Computed values

Calculations on RbGd2H2O2 in #194 with DFT (r2SCAN) yield a volume of the conventional unit cell (14 atoms) of 214.5 Å³. With r2SCAN+U, we obtain for Cs5Fe2(N3)F10 in #12 a cell volume (40 atoms) of 879.2 Å³. With hybrid DFT (HSE06), we obtain for Mg2Ge2AsP3 in #5 a unit cell volume (16 atoms) of 362.6 Å³. Calculations on ThRu3B in #221 with DFT (r2SCAN) yield a volume of the conventional unit cell (Z = 1) of 76.05 Å³. Calculations on AlB2N3 in #9 with DFT (PBEsol) yield a unit cell volume of 214.3 Å³ and a number of atoms in the cell of 24. Calculations on Bi5As3Te6 in #6 with DFT (PBEsol) yield a unit cell volume of 430.1 Å³, a number of atoms in the cell of 14 and a volume per atom of 30.72 Å³. With DFT (r2SCAN), we obtain for Li2CoOS in #123 a conventional cell volume (Z = 1) of 56.00 Å³. Calculations on Mg2CdS2Se in #36 with DFT (PBEsol) yield a cell volume V (Z = 4) of 584.0 Å³ and a volume per atom of 24.33 Å³. With DFT (r2SCAN), we obtain for CaLaZnIn in #216 a cell volume (Z = 4) of 447.0 Å³. With MACE-MPA-0 (machine-learned potential), we obtain for Cu4AuIn in #12 a unit cell volume of 175.6 Å³ and a number of atoms in the cell of 12. With DFT (r2SCAN), we obtain for KZn4SbAs2 in #166 a unit-cell volume (hexagonal axes, 24 atoms) of 559.7 Å³. With DFT (PBEsol), we obtain for CuPt4Pd3 in #69 a unit cell volume of 460.1 Å³, a number of atoms in the cell of 32 and a volume per atom of 14.38 Å³. With optB88-vdW, we obtain for Ca2AuP in #160 a volume of the conventional unit cell (hexagonal axes) of 318.8 Å³ and a number of atoms in the cell of 12. Calculations on CdCoS2 in #160 with DFT (PBEsol) yield a cell volume (hexagonal axes) of 233.7 Å³ and a number of atoms in the cell of 12. With AM05, we obtain for damiaoite (PtIn2) a cell volume (Z = 4) of 258.4 Å³ and a volume per atom of 21.53 Å³. With r2SCAN+U+rVV10, we obtain for Sr2FeO4 in #64 a cell volume V (28 atoms) of 366.5 Å³. Calculations on Ti3CN2 in #12 with DFT (r2SCAN) yield a cell volume of 232.3 Å³, a number of atoms in the cell of 24 and a volume per atom of 9.679 Å³. With DFT (r2SCAN), we obtain for LiRaCl3 in Pm-3m a volume of the conventional unit cell of 119.7 Å³ and a number of formula units Z of 1. Calculations on ReTiSe4 in #65 with PET-OMat-S (machine-learned potential) yield a unit-cell volume of 264.1 Å³ and a number of atoms in the cell of 12. With DFT (PBE), we obtain for Pb3S2Te in #164 a unit cell volume (6 atoms) of 178.0 Å³. With DFT (PBE), we obtain for CdMnSe2 in #166 a cell volume (hexagonal axes) of 261.9 Å³ and a number of atoms in the cell of 12. Calculations on RuCo2 in #12 with DFT (PBE) yield a unit cell volume of 142.8 Å³ and a number of formula units Z of 4. With r2SCAN+rVV10, we obtain for AgIn5Te8 in #111 a unit cell volume (14 atoms) of 488.9 Å³ and a volume per atom of 34.92 Å³. With HSE06+D3, we obtain for CdClI in #10 a volume of the unit cell (Z = 2) of 189.8 Å³.